Calculations on trigonal F<sub>2</sub>NiO<sub>6</sub>Te<sub>2</sub> (P-3) with r2SCAN+rVV10 yield a net moment of 0.2 μB per atom.
Calculations on alpha-PdBi2 (C2/m) with GGA-PBEsol yield a net moment of 0.0 μB per atom.
Calculations on cementite (CFe<sub>3</sub>) (Pnma) with AM05 yield a net moment of 1.2 μB per atom. In the lab, it shows a saturation moment per atom of 1.2 μB (cementite, 291 K, average per Fe atom at 18 C).
Calculations on rhombohedral Ac<sub>3</sub>CeO<sub>8</sub>Rb<sub>4</sub> (R-3m) with r2SCAN+U yield a net moment of 0.1 μB per atom.
Calculations on cubic SrZrO3 (Pm-3m) with r2SCAN+rVV10 yield a net moment of 0.0 μB per atom.
With r2SCAN meta-GGA, we obtain for ZrCoSi (Cmcm) a net moment of 0.0 μB per atom.
With r2SCAN meta-GGA, we obtain for monoclinic PdSc<sub>2</sub>Si<sub>2</sub> (C2/m) a net moment of 0.1 μB per atom.
Calculations on trigonal CN<sub>2</sub>Ta<sub>6</sub> (P312) with r2SCAN+rVV10 yield a net moment of 0.0 μB per atom.